## NaIn [Fd-3m], -1.2% biaxial strain in the (001) plane
r²SCAN results
computed band gap: 0.00 eV

## Ba2MgWSe6 [Fm-3m]
r²SCAN results
ΔEf: -1.23 eV per atom

## MnInSn2Te2 [P-3m1]
r²SCAN+rVV10 results
D_calc: 5.41 g/cm3
E_hull (compound itself excluded from the hull): 19 meV atom⁻¹
crystal binding energy relative to isolated atoms: 3.32 eV per atom

## Rb2PtSe2 [Immm], carriers: holes
full matrix elements in PBEsol, on HSE06's bands results
hole mobility calculated with full matrix elements: 8 cm2/V·s

## K2CuSb [Cmcm]
HSE results
computed direct gap Eg,dir: 2.042 eV

## LiF [Fm-3m], at 10 GPa
GGA-PBE results
VRH Poisson's ratio: 0.239
aggregate compressional wave velocity VP: 8.264 km/s
isotropic aggregate VS: 4.841 km/s
elastic Debye temperature θD: 817.3 K
experimental value: LiF (Fm-3m) at ambient pressure: Poisson's ratio 0.225, longitudinal speed of sound 7.16 km/s, transverse speed of sound 4.29 km/s (298 K), Debye temperature 740 K (0 K, calorimetric, low-temperature heat capacity)

## TaIrCo2 [P4/mmm]
GGA-PBE results
cell volume per atom: 13.2 Å^3/atom

## ZrVC2 [P4/mmm]
SevenNet-l3i5 (machine-learned potential) results
remark: without LO-TO splitting
highest phonon wavenumber at q = 0 (without LO–TO splitting): 619 cm-1